Computed values

With r²SCAN, we obtain for hexagonal MoTe₂Zr₆ [P-62m] (remark: metallic, and in good metals electrons carry most of the heat) a B/G of 2.19, a longitudinal wave velocity of 4.91 km/s, a v_t of 2.62 km/s, an average sound velocity of 2.92 km/s, a Θ_D of 311 K and a κ_min of 0.72 W/mK.
With r²SCAN, we obtain for orthorhombic CaGaLaPd [Amm2] (remark: metallic, and in good metals electrons carry most of the heat) a B/G of 3.90, a longitudinal wave velocity of 3.46 km/s, a v_t of 1.51 km/s, an average sound velocity of 1.71 km/s, a Θ_D of 172 K and a κ_min of 0.41 W/mK.
Calculations on tetragonal Ag₄Mg₅Zr [P4/mmm] with r²SCAN (remark: metallic, and in good metals electrons carry most of the heat) yield a B/G of 1.96, a longitudinal wave velocity of 4.57 km/s, a v_t of 2.52 km/s, an average sound velocity of 2.81 km/s, a Θ_D of 314 K and a κ_min of 0.75 W/mK.
With r²SCAN, we obtain for Zr4PtC2 [Cmcm] (remark: metallic, and in good metals electrons carry most of the heat) a B/G of 1.81, a longitudinal wave velocity of 6.09 km/s, a v_t of 3.43 km/s, an average sound velocity of 3.82 km/s, a Θ_D of 447 K and a κ_min of 1.1 W/mK.